Simulation summary

Crystal & Symmetry & Functional & Result \\
\hline
Na6Ni3MnSb2O12 & P2 & r²SCAN+U & sizes of spin moments (with spin-orbit coupling, Ni) 1.70 μB; sizes of spin moments (with spin-orbit coupling, Mn) 4.24 μB; net spin moment (with spin-orbit coupling) 3.00 μB per formula unit \\
tetragonal TaVRu & P4/nmm, no. 129 & r²SCAN & sizes of spin moments (with spin-orbit coupling, V) 0.35 μB; net spin moment (with spin-orbit coupling) 0.36 μB per formula unit \\
hexagonal CeCuSn & P63/mmc, no. 194 & r²SCAN & sizes of spin moments (with spin-orbit coupling, Ce) 1.00 μB; net spin moment (with spin-orbit coupling) 1.03 μB per formula unit \\
tetragonal Cs5PtO2Se & P4/mmm, no. 123 & r²SCAN+rVV10 & sizes of spin moments (with spin-orbit coupling, Pt) 0.37 μB; sizes of spin moments (with spin-orbit coupling, O) 0.20 μB \\
tetragonal CmMnSbO & P4/nmm, no. 129 & r²SCAN & sizes of spin moments (with spin-orbit coupling, Cm) 6.20 μB; sizes of spin moments (with spin-orbit coupling, Mn) 4.01 μB \\
monoclinic K3Sr2OsO6 & C2/m, no. 12 & r²SCAN & sizes of spin moments (with spin-orbit coupling, Os) 1.40 μB \\
triclinic Os2NBr8 & P-1, no. 2 & r²SCAN+rVV10 & sizes of spin moments (with spin-orbit coupling, Os) 0.31 μB \\
cubic Ti6AuBi & Pm-3, no. 200 & r²SCAN & sizes of spin moments (with spin-orbit coupling, Ti) 0.35 μB \\
MnPd2Au6 & C2/m & r²SCAN & sizes of spin moments (with spin-orbit coupling, Mn) 4.30 μB \\
orthorhombic TaFeB2 & Pnma, no. 62 & r²SCAN & sizes of spin moments (with spin-orbit coupling, Fe) 2.07 μB \\
triclinic LaFeSn2 & P-1, no. 2 & r²SCAN & sizes of spin moments (with spin-orbit coupling, Fe) 2.58 μB \\
cubic Rb2LiPuCl6 & Fm-3m, no. 225 & r²SCAN+U & sizes of spin moments (with spin-orbit coupling, Pu) 4.52 μB; net spin moment (with spin-orbit coupling) 4.85 μB per formula unit \\
trigonal LiPbMoF6 & P-31c, no. 163 & r²SCAN+U & sizes of spin moments (with spin-orbit coupling, Mo) 1.75 μB; net spin moment (with spin-orbit coupling) 3.00 μB per formula unit \\
CuCoPu2O8 & Cmmm & r²SCAN+U & sizes of spin moments (with spin-orbit coupling, Cu) 0.60 μB; sizes of spin moments (with spin-orbit coupling, Co) 2.51 μB; sizes of spin moments (with spin-orbit coupling, Pu) 1.80 μB \\
monoclinic Ce5AmN6 & C2/m, no. 12 & r²SCAN & sizes of spin moments (with spin-orbit coupling, Ce) 0.48 μB; sizes of spin moments (with spin-orbit coupling, Am) 5.55 μB \\
cubic TaNbCrFe & F-43m, no. 216 & r²SCAN & sizes of spin moments (with spin-orbit coupling, Cr) 0.25 μB; sizes of spin moments (with spin-orbit coupling, Fe) 1.12 μB \\
triclinic VS2I2 & P-1, no. 2 & r²SCAN+rVV10 & sizes of spin moments (with spin-orbit coupling, V) 1.06 μB \\
trigonal KTlRhF6 & P312, no. 149 & r²SCAN & sizes of spin moments (with spin-orbit coupling, Rh) 0.31 μB \\
K2BaUI8 & P2/m & r²SCAN+U & sizes of spin moments (with spin-orbit coupling, U) 1.93 μB; net spin moment (with spin-orbit coupling) 1.90 μB per formula unit \\
Ce6PuCoTl2 & Fm-3m & r²SCAN & sizes of spin moments (with spin-orbit coupling, Ce) 0.26 μB; sizes of spin moments (with spin-orbit coupling, Co) 0.32 μB \\
cubic Ti2VIr & Fm-3m, no. 225 & r²SCAN & sizes of spin moments (with spin-orbit coupling, V) 1.82 μB; net spin moment (with spin-orbit coupling) 1.88 μB per formula unit \\
Ba4FeRe2O12 & C2/m & r²SCAN+U & sizes of spin moments (with spin-orbit coupling, Fe) 3.50 μB \\
hexagonal Ti3Au2In3 & P-62m, no. 189 & r²SCAN & sizes of spin moments (with spin-orbit coupling, Ti) 0.77 μB; net spin moment (with spin-orbit coupling) 0.89 μB per formula unit \\
orthorhombic CsNpWO6 & Imma, no. 74 & r²SCAN & sizes of spin moments (with spin-orbit coupling, Np) 1.64 μB; net spin moment (with spin-orbit coupling) 1.88 μB per formula unit \\